Li5Mn4O10 [P1] by r2SCAN meta-GGA => density 4.14 g/cm³, energy above competing phases 21 meV/atom, cohesive energy 4.79 eV/atom
CsCl-type PtHf by DFT (PBE) => density 16.73 g/cm³, energy above competing phases 167 meV/atom, cohesive energy 6.92 eV/atom, states at Fermi level 0.78 per eV per atom
TbAs [Fm-3m] by r²SCAN+rVV10 => density 7.91 g/cm³, energy above competing phases -293 meV/atom, states at Fermi level 0.09 per eV per atom
SnHf2SiO8 [#2] by DFT (PBE) => density 8.271 g/cm³, mean distance to the nearest neighbour 1.909 Å, lattice constant a 5.007 Å, lattice constant b 5.020 Å, lattice constant c 5.069 Å, mean distance from Sn to its 6 nearest neighbours 2.093 Å
CoLiPO4 [#9] by r²SCAN+U => density 3.16 g/cm³
Sn2InBr5 [#140] by r2SCAN meta-GGA => density 4.85 g/cm³, energy above competing phases 8 meV/atom, cohesive energy 2.76 eV/atom
PdNb2 [#164] by r2SCAN meta-GGA => density 9.53 g/cm³, energy above competing phases 299 meV/atom, cohesive energy 5.60 eV/atom, states at Fermi level 1.49 per eV per atom
pyrochlore Cd2Sb2O7, (001) in-plane biaxial strain of -2% by DFT (PBE) => density 6.931 g/cm³, mean distance to the nearest neighbour 2.055 Å, shortest distance from O to its first shell of neighbours 1.974 Å, longest distance from O to its first shell of neighbours 2.244 Å, strain normal to the (001) plane 1.608 %
Al8La5 [#119] by r2SCAN meta-GGA => density 4.31 g/cm³, cohesive energy 4.20 eV/atom, states at Fermi level 0.62 per eV per atom
rhombohedral GeTe by r²SCAN+rVV10 => density 6.12 g/cm³, cohesive energy 3.33 eV/atom [measured: density = 6.18 g/cm³ (rhombohedral, 300 K), cohesive energy = 3.05 eV per atom (heats of formation)]
Bi2Pd2Ba [#129] by r2SCAN meta-GGA => density 9.61 g/cm³, energy above competing phases -49 meV/atom, cohesive energy 3.65 eV/atom, states at Fermi level 0.54 per eV per atom
MnRhIr2Si2 [P21/m] by r2SCAN meta-GGA => density 11.91 g/cm³, cohesive energy 6.09 eV/atom, states at Fermi level 0.41 per eV per atom
Th2SrN2F4 [#139] by r²SCAN+rVV10 => density 7.62 g/cm³, energy above competing phases 8 meV/atom, cohesive energy 6.65 eV/atom
Mn4Sr4O11 [#65] by r²SCAN+U => density 5.44 g/cm³, energy above competing phases 28 meV/atom, states at Fermi level 0.11 per eV per atom
CdTlI2Cl [#38] by r2SCAN meta-GGA => density 5.54 g/cm³, energy above competing phases 48 meV/atom, cohesive energy 2.29 eV/atom
RhNbP [#62] by r²SCANh => density 8.94 g/cm³